Simulation summary

Mo1 Sc1 Si1 (space group Pnma) was studied in r²SCAN, where its electrons per atom (filled shells, Sc 3d) equals 1.9, its band centre from the Fermi level (filled shells, Sc 3d) equals -1.61 eV, its electrons per atom (filled shells, Mo 4d) equals 5.4, its band centre from the Fermi level (filled shells, Mo 4d) equals -2.13 eV, its electrons per atom (filled shells, Si 3p) equals 3.0 and its band centre from the Fermi level (filled shells, Si 3p) equals -2.83 eV.
MnZrF<sub>6</sub>·5H<sub>2</sub>O (space group C2) was studied in r²SCAN+U+rVV10, where its theoretical least direct gap equals 4.51 eV.